Computed values

compound & symmetry & functional & remark & result & observed \\
\hline
FeScSi & I4/mmm & DFT (r2SCAN) & - & mean Bader basin volume (Sc) 11.5 Å³; mean Bader basin volume (Fe) 13.2 Å³; mean Bader basin volume (Si) 22.7 Å³ & - \\
amorphous ZrNb alloy (atomic ratio Zr:Nb = 62:38) & - & DFT (r2SCAN) & a learned potential made the glass & density 7.135 g/cm³; mean coordination 12.524; mean bond length 3.134 Å; formation energy 0.157 eV/atom & - \\
RbCs$_2$SeF & P4/mmm & hybrid DFT (HSE06) & - & computed band gap 2.76 eV & - \\
BeTe & F$\bar{4}$3m & HSE06+D3 & - & computed least direct gap 4.42 eV; computed band gap with spin-orbit coupling 2.21 eV; density 5.33 g/cm³; energy above competing phases -451 meV/atom & smallest direct gap = 4.1 eV (zinc blende, 300 K, optical reflection), band gap = 2.8 eV, density = 5.09 g/cm³ (zincblende, calculated density) \\
C$_{17}$H$_{11}$NO & P$\bar{1}$ & r2SCAN+rVV10 & - & electron density of states mass 2.4 m_e; effective density of conduction states at 300 K 9.6e+19 per cm³; distance to the next conduction band 0.05 eV; hole mass 7.8 m_e; hole density of states mass 6.1 m_e; effective density of valence states at 300 K 3.8e+20 per cm³ & - \\
GaZn$_3$AgS$_5$ & P1 & DFT (r2SCAN) & - & electrons per atom (filled shells, Ag 4d) 9.8; band centre from the valence band top (filled shells, Ag 4d) -2.59 eV; electrons per atom (filled shells, Zn 3d) 10; band centre from the valence band top (filled shells, Zn 3d) -6.40 eV; electrons per atom (filled shells, Ga 4s) 1.0; band centre from the valence band top (filled shells, Ga 4s) -8.24 eV & - \\
SnTe & Cmcm & r2SCAN+rVV10 & - & permittivity at 633 nm (ε1) -8.0; permittivity at 633 nm (ε2) 38 & - \\
La2Ir3Al5 & Ibam & DFT (r2SCAN) & - & colour CIELAB (L*) 72; colour CIELAB (a*) 3; colour CIELAB (b*) 1; colour CIELAB (C*) 3 & - \\